AgSn2Bi (R-3m, No. 166), 119Sn Mössbauer spectrum by r²SCAN+rVV10 → isomer shift at Sn nuclei (CaSnO3 or SnO2 standard) 2.66 mm/s, electric quadrupole splitting at the tin nucleus 0.68 mm/s, tin electric field gradient (V_zz) -8.19 ×10²¹ V/m², η_Q(Sn) 0.00
Rb2SnP2 (Ibam, No. 72), 119Sn Mössbauer spectrum by r²SCAN+rVV10 → isomer shift at Sn nuclei (CaSnO3 or SnO2 standard) 1.58 mm/s, electric quadrupole splitting at the tin nucleus 0.15 mm/s, tin electric field gradient (V_zz) -1.78 ×10²¹ V/m², η_Q(Sn) 0.05
SnGe2TeSe2 (Cmc21), 119Sn Mössbauer spectrum by r²SCAN+rVV10 → isomer shift at Sn nuclei (CaSnO3 or SnO2 standard) 3.47 mm/s, electric quadrupole splitting at the tin nucleus -0.50 mm/s, tin electric field gradient (V_zz) 5.98 ×10²¹ V/m², η_Q(Sn) 0.25
Mn3Pd4Sn (I4/mmm), 119Sn Mössbauer spectrum by r2SCAN → isomer shift at Sn nuclei (CaSnO3 or SnO2 standard) 1.51 mm/s, electric quadrupole splitting at the tin nucleus -0.03 mm/s, tin electric field gradient (V_zz) 0.39 ×10²¹ V/m², η_Q(Sn) 0.00
Ba4IrSn (C2/c, No. 15), 119Sn Mössbauer spectrum by r2SCAN → isomer shift at Sn nuclei (CaSnO3 or SnO2 standard) 1.99 mm/s, electric quadrupole splitting at the tin nucleus -0.91 mm/s, tin electric field gradient (V_zz) 10.7 ×10²¹ V/m², η_Q(Sn) 0.37